First-principles data

Ca6VS4O4 (I4/mmm)
functional: PET-OMat-S (machine-learned potential)
unit cell volume: 590.6 Å³
number of formula units Z: 2

tetragonal LiSrAsS4 (I-4, tetragonal)
functional: r2SCAN+rVV10
unit cell volume: 325.4 Å³
number of atoms in the cell: 14

Ag9In5 (P3m1)
functional: DFT (PBEsol)
unit cell volume: 274.9 Å³
number of formula units Z: 1
volume per atom: 19.64 Å³

tetragonal Zr4CoZn3 (P4/mmm, tetragonal)
functional: DFT (r2SCAN)
unit cell volume (8 atoms): 143.4 Å³

cubic AgCu7 (Fm-3m, cubic)
functional: DFT (r2SCAN)
unit cell volume: 392.9 Å³
number of formula units Z: 4

monoclinic PbZr(AsO4)2 (C2/m, monoclinic)
functional: DFT (r2SCAN)
unit cell volume (24 atoms): 364.8 Å³

monoclinic ScBS3 (P21, monoclinic)
functional: r2SCANh
unit cell volume (10 atoms): 203.2 Å³

cubic Nb3Pd (Pm-3n, cubic)
functional: PET-OMAD-S (machine-learned potential)
unit cell volume (8 atoms): 135.3 Å³
volume per atom: 16.91 Å³

TiMo4 (C2/m)
functional: MACE-MPA-0 (machine-learned potential)
unit cell volume: 157.6 Å³
number of atoms in the cell: 10
volume per atom: 15.76 Å³

cubic Ni2MnGa (Fm-3m, cubic)
functional: DFT (r2SCAN)
unit cell volume (Z = 4): 192.0 Å³

monoclinic Si2GeAl (Cm, monoclinic)
functional: DFT (PBEsol)
unit cell volume: 133.0 Å³
number of atoms in the cell: 8
volume per atom: 16.62 Å³

Lu2Se3 (R-3)
functional: DFT (r2SCAN)
unit cell volume (hexagonal axes): 834.4 Å³
number of atoms in the cell: 30

rhombohedral Sr3La4O9 (R3, rhombohedral)
functional: DFT (PBEsol)
unit cell volume (hexagonal axes, Z = 3): 872.8 Å³

trigonal W2Mo2S7Se (P3m1, trigonal)
functional: HSE06+D3(BJ)
unit cell volume: 203.5 Å³
number of formula units Z: 1
volume per atom: 16.95 Å³

monoclinic ScInGaAlO6 (Cm, monoclinic)
functional: DFT-LDA
unit cell volume: 212.2 Å³
number of formula units Z: 2
volume per atom: 10.61 Å³

orthorhombic MoFe (Cmme, orthorhombic)
functional: EAM (force field)
unit cell volume (8 atoms): 110.9 Å³